Simulation summary

crystal & symmetry & theory & Cp at room temperature (PBEsol) [J/(mol K)] \\
\hline
Ba₄Sb₃ (barium antimonide) & I-43d, cubic & PBEsol, quasi-harmonic to first order, at constant pressure, with the electrons' part, if any & 180.6 \\